First-principles data

Calculations on hexagonal SrNiO3 (P63/mmc) (at 6 GPa) with GW (G0W0@HSE06) yield an onset of strong absorption (10 per μm) of 4.406 eV, a reflectance at 589 nm of 16.87 %, a refractive index at 589 nm of 2.394, an extinction coefficient at 589 nm of 0.000, a refractive index at 193 nm of 1.302 and an extinction coefficient at 193 nm of 1.555.
Calculations on Cs4BiAsO5 (Cm) (on the lattice of Cs4BiSbO5) with r²SCAN yield an onset of strong absorption (10 per μm) of 3.020 eV, a reflectance at 589 nm of 10.31 %, a refractive index at 589 nm of 1.946, an extinction coefficient at 589 nm of 0.000, a refractive index at 193 nm of 1.846 and an extinction coefficient at 193 nm of 0.773.
Calculations on Rb10CuAuO4Te2 (I4/mmm) with BEEF-vdW yield an onset of strong absorption (10 per μm) of 2.328 eV, a reflectance at 589 nm of 16.04 %, a refractive index at 589 nm of 2.324, an extinction coefficient at 589 nm of 0.155, a refractive index at 193 nm of 0.952 and an extinction coefficient at 193 nm of 0.857.
Calculations on Pb2ZrSnO6 (P4/mmm) with MS1 yield an onset of strong absorption (10 per μm) of 3.721 eV, a reflectance at 589 nm of 20.14 %, a refractive index at 589 nm of 2.628, an extinction coefficient at 589 nm of 0.000, a refractive index at 193 nm of 2.311 and an extinction coefficient at 193 nm of 2.067.
With HSE, we obtain for Bi2LaAlO6 (R3) an onset of strong absorption (10 per μm) of 4.334 eV, a reflectance at 589 nm of 14.54 %, a refractive index at 589 nm of 2.232, an extinction coefficient at 589 nm of 0.000, a refractive index at 193 nm of 2.503 and an extinction coefficient at 193 nm of 1.364.
Experiment gives CaO (Fm-3m) a refractive index of 1.838 (free lime in clinker). With HSE, we obtain for CaO (P63/mmc) an onset of strong absorption (10 per μm) of 5.615 eV, a reflectance at 589 nm of 9.008 %, a refractive index at 589 nm of 1.858, an extinction coefficient at 589 nm of 0.000, a refractive index at 193 nm of 2.259 and an extinction coefficient at 193 nm of 0.280.
Calculations on wurtzstannite Cu2ZnSiSe4 (at 2 GPa) with r²SCAN yield an onset of strong absorption (10 per μm) of 2.657 eV, a reflectance at 589 nm of 27.15 %, a refractive index at 589 nm of 3.160, an extinction coefficient at 589 nm of 0.211, a refractive index at 193 nm of 2.393 and an extinction coefficient at 193 nm of 1.972.
Calculations on Ra2LaOsO6 (Fm-3m) (+2% biaxial strain in the (001) plane) with r²SCAN yield an onset of strong absorption (10 per μm) of 3.174 eV, a reflectance at 589 nm of 17.11 %, a refractive index at 589 nm of 2.411, an extinction coefficient at 589 nm of 0.001, a refractive index at 193 nm of 2.753 and an extinction coefficient at 193 nm of 1.166.
Calculations on Al2SeSCl2 (Pm) with HSE06+D3 yield an onset of strong absorption (10 per μm) of 5.464 eV, a reflectance at 589 nm of 10.63 %, a refractive index at 589 nm of 1.967, an extinction coefficient at 589 nm of 0.000, a refractive index at 193 nm of 2.847 and an extinction coefficient at 193 nm of 0.682.
Experimentally, AgAlS2 (chalcopyrite, I-42d) has a refractive index of 2.3. With TASK, we obtain for AgAlS2 (R3m) an onset of strong absorption (10 per μm) of 3.897 eV, a reflectance at 589 nm of 18.43 %, a refractive index at 589 nm of 2.505, an extinction coefficient at 589 nm of 0.000, a refractive index at 193 nm of 2.630 and an extinction coefficient at 193 nm of 1.160.
Calculations on Ga4Al4P5As3 (Pmm2) (at 2 GPa) with GGA-PBEsol yield an onset of strong absorption (10 per μm) of 2.602 eV, a reflectance at 589 nm of 33.81 %, a refractive index at 589 nm of 3.777, an extinction coefficient at 589 nm of 0.093, a refractive index at 193 nm of 1.250 and an extinction coefficient at 193 nm of 2.850.
Measurements on unstrained SiC (α, 6H, P63mc) find a refractive index of 2.67. With DFT-LDA, we obtain for moissanite-6H (SiC) (+2.25% shear strain between [1-100] and [11-20]) an onset of strong absorption (10 per μm) of 4.511 eV, a reflectance at 589 nm of 22.82 %, a refractive index at 589 nm of 2.829, an extinction coefficient at 589 nm of 0.000, a refractive index at 193 nm of 3.809 and an extinction coefficient at 193 nm of 1.855.
Calculations on W3Se3S2Te (Cm) (+4.5% shear strain between [100] and [010]) with rev-vdW-DF2 yield an onset of strong absorption (10 per μm) of 1.717 eV, a reflectance at 589 nm of 44.23 %, a refractive index at 589 nm of 4.755, an extinction coefficient at 589 nm of 0.990, a refractive index at 193 nm of 1.785 and an extinction coefficient at 193 nm of 2.382.
With GGA-PBEsol, we obtain for KSbN2 (Fd-3m) an onset of strong absorption (10 per μm) of 1.839 eV, a reflectance at 589 nm of 24.12 %, a refractive index at 589 nm of 2.675, an extinction coefficient at 589 nm of 0.772, a refractive index at 193 nm of 1.840 and an extinction coefficient at 193 nm of 0.895.